| Formula | Symmetry | Case | Theory | Calculated band-gap energy [eV] |
|---|---|---|---|---|
| Li2LuYO4 | I-4m2 | - | DD-r2SCANH with spin-orbit coupling | 7.23 |
| MnFe3As4 | P2_1/m, No. 11 | - | r²SCAN | 0.00 |
| Ge2SbTe3Cl | R3m, No. 160 | - | HSE06 | 1.00 |
| La2CeO5 | Pnma, No. 62 | - | HSE06 | 3.79 |
| HfSnS4 | Cmmm, No. 65 | (001) plane strained biaxially by +0.75% | WC | 0.00 |
| Ta4Ni3CuSi4 | Pm | - | r²SCAN | 0.00 |
| Y2BiPa3O12 | Cmmm | - | HSE06 | 2.89 |
| LiTlO2 | I4_1/amd, No. 141 | - | HSE06 | 1.31 |